Computed values

crystal; space group; functional; result
RbPuO6Se; P1, triclinic; r2SCAN; "unit-cell volume 177.0 Å³; number of atoms in the cell 9"
PtAu2Zn3; P4/mmm; r2SCAN+rVV10; "cell volume V 89.52 Å³; number of atoms in the cell 6"